Y2HfO5 (C2/c)
functional: HSE06
volume of the unit cell (32 atoms): 450.9 Å³
volume per atom: 14.09 Å³